| formula | symmetry | theory | result |
|---|---|---|---|
| LiNbO3-type SnZnO3 | R3c | at 0 K, r2SCAN | maximum r_ij^S 2.24 pm/V; clamped (n³r/ε)_max with ε along the field 1.05 pm/V; maximum clamped electro-optic figure of merit n³r 20.5 pm/V |
| KVWO6 | Cc | at 0 K, r2SCAN | maximum r_ij^S 45.42 pm/V; maximum clamped n³r/ε (ε along the applied field) 6.58 pm/V; maximum clamped electro-optic figure of merit n³r 465.9 pm/V |